First-principles data

When HgCu2GeSe2S2 (C2) is calculated with r2SCAN, the quadrupole coupling size (S) is 18.5 MHz and the highest NQR line (S) is 9.60 MHz.
When Ti3TaZn2 (Pmmm) is calculated with r2SCAN, the quadrupole coupling size (Zn) is 8.18 MHz and the highest NQR line (Zn) is 2.34 MHz.
When TiTaMnRh (P4mm) is calculated with r2SCAN, the quadrupole coupling size (Ta) is 218 MHz, the highest NQR line (Ta) is 46.7 MHz, the field gradient Vzz (Mn) is 1.58 ×10²¹ V/m², the field gradient's asymmetry (Mn) is 0.00, the quadrupole coupling size (Mn) is 12.6 MHz and the highest NQR line (Mn) is 3.77 MHz.
When Zn11CoZr (C2/m) is calculated with r2SCAN, the quadrupole coupling size (Co) is 33.9 MHz and the highest NQR line (Co) is 7.15 MHz.
We ran r2SCAN+rVV10 on NaKCs2Te2 (Ibam) and found that its quadrupole coupling size (K) is 1.52 MHz, its highest NQR line (K) is 0.761 MHz, its field gradient Vzz (Na) is 0.165 ×10²¹ V/m², its field gradient's asymmetry (Na) is 0.87, its quadrupole coupling size (Na) is 0.415 MHz and its highest NQR line (Na) is 0.232 MHz.
We ran r2SCAN+rVV10 on LaSr2BaSe4 (P2/m) and found that its quadrupole coupling size (La) is 7.71 MHz and its highest NQR line (La) is 1.61 MHz.
We ran r2SCAN on Ni5GaBi (P4/mmm) and found that its quadrupole coupling size (Bi) is 257 MHz and its highest NQR line (Bi) is 42.8 MHz.
When SrO2 (C2/c) is calculated with r2SCAN, the quadrupole coupling size (O) is 18.3 MHz and the highest NQR line (O) is 5.50 MHz.
We ran r2SCAN on Ba2IF3 (P-3m1) and found that its quadrupole coupling size (I) is 113 MHz and its highest NQR line (I) is 34.0 MHz.
When Ni3MnMg2 (P6_3/mmc) is calculated with r2SCAN, the quadrupole coupling size (Mn) is 44.9 MHz, the highest NQR line (Mn) is 13.5 MHz, the field gradient Vzz (Ni) is -2.88 ×10²¹ V/m², the field gradient's asymmetry (Ni) is 0.20, the quadrupole coupling size (Ni) is 11.3 MHz and the highest NQR line (Ni) is 5.67 MHz.
We ran r2SCAN+U+rVV10 on In2MnBaI6 (R3) and found that its quadrupole coupling size (Mn) is 1.08 MHz and its highest NQR line (Mn) is 0.323 MHz.
We ran r2SCAN+rVV10 on RbRuN6H18Cl4O8 (R-3) and found that its quadrupole coupling size (Ru) is 255 MHz, its highest NQR line (Ru) is 76.5 MHz, its field gradient Vzz (N) is -3.56 ×10²¹ V/m², its field gradient's asymmetry (N) is 0.05, its quadrupole coupling size (N) is 1.76 MHz and its highest NQR line (N) is 1.34 MHz.
When Au6MgCa (P4/mmm) is calculated with r2SCAN, the quadrupole coupling size (Mg) is 1.11 MHz and the highest NQR line (Mg) is 0.333 MHz.
We ran r2SCAN on Pd6La2SiB (R-3m) and found that its quadrupole coupling size (Pd) is 164 MHz, its highest NQR line (Pd) is 45.7 MHz, its field gradient Vzz (Si) is -3.13 ×10²¹ V/m², its field gradient's asymmetry (Si) is 0.00, its field gradient Vzz (B) is -0.04 ×10²¹ V/m² and its field gradient's asymmetry (B) is 0.00.
When Al2CuPtLa (P4/nmm) is calculated with r2SCAN, the quadrupole coupling size (Cu) is 6.45 MHz and the highest NQR line (Cu) is 3.22 MHz.
When CaCsSbI6 (P312) is calculated with r2SCAN+rVV10, the quadrupole coupling size (Ca) is 0.017 MHz, the highest NQR line (Ca) is 0.004 MHz, the field gradient Vzz (Sb) is -0.66 ×10²¹ V/m², the field gradient's asymmetry (Sb) is 0.00, the quadrupole coupling size (Sb) is 8.61 MHz and the highest NQR line (Sb) is 2.58 MHz.